crystal & symmetry & case & method & remark & result \\
\hline
CdAg3 & P6_3/mmc & - & PBEsol & - & V/N 17.3 Å3/atom \\
Zr2AgAl & I4/mmm & - & r2SCAN & - & average imaginary part of the interband relative permittivity (800–2500 nm) 31 \\
Ti2CrGa & P4/mmm & - & r2SCAN + SOC & - & orbital moment μ_L of Ti for spins parallel to the c axis -0.004 μ_B; orbital moment μ_L of Cr for spins parallel to the c axis -0.006 μ_B; Ti orbital magnetic moment (spin quantization axis along a) -0.005 μ_B \\
La3Rh2In3 & P31m & - & r2SCAN & - & DOS within ~0.4 eV of E_F 0.712 states/eV per atom \\
AgSbSe2 (silver antimony selenide) & C2/c & - & r2SCAN & - & elastic tensor component C46 1.1 GPa \\
SrPt3Au9 & C2/m & - & r2SCAN & - & per-atom electron population of the occupied Pt(5d) states 9.2; occupied Pt 5d band centre relative to E_F -2.70 eV; per-atom electron population of the occupied Au(5d) states 9.8; occupied Au 5d band centre relative to E_F -4.06 eV \\
La2PdAl10 & I4/mmm & - & r2SCAN & - & elastic tensor component C11 143 GPa; elastic tensor component C12 38.0 GPa; elastic tensor component C13 53.7 GPa; elastic tensor component C33 157 GPa; elastic tensor component C44 50.3 GPa; elastic tensor component C66 40.8 GPa \\
AlTi7N8 & Fm-3m & dilute Sc solute & r2SCAN & it replaces Al; with a chemical potential of -2.23 eV for the replaced atom & ΔH_sol (elemental solute reference) -4.40 eV \\
CuPtTe4 & P2/m & - & r2SCAN+rVV10 & - & small-sphere absorption in water over the 400–700 nm range 18 μm²/μm³; small-sphere absorption in water over the 700–1350 nm range 3.2 μm²/μm³ \\
Sr2Ag2Ge & C2/c & - & r2SCAN & - & elastic tensor component C11 71.1 GPa; elastic tensor component C12 31.7 GPa; elastic tensor component C13 40.2 GPa; elastic tensor component C22 69.8 GPa; elastic tensor component C23 36.1 GPa; elastic tensor component C33 62.6 GPa \\
NaCd2InO4 & I-42m & - & r2SCAN shifted to the HSE06 gap & - & computed energy difference ΔE (absorption onset minus band gap) 0.01 eV; photon energy at which the direct absorption coefficient reaches 10 μm⁻¹ 2.53 eV; direct optical absorption coefficient α at λ = 589 nm 5.0 per μm; ideal solar conversion efficiency of a 0.5 micron thick PV cell without phonon-assisted absorption 22.7 % \\
Sc2NiCu & Fm-3m & - & r2SCAN & - & unscreened intraband plasma energy 5.65 eV; energy of the lowest plasmon mode 13.29 eV; LSPR quality factor −ε′/ε″ (λ = 633 nm) 0.02; total solar absorptance of an opaque surface 40 %; luminous transmittance T_lum for a 10 nm thin film 44 %; average imaginary part of the interband relative permittivity (800–2500 nm) 14 \\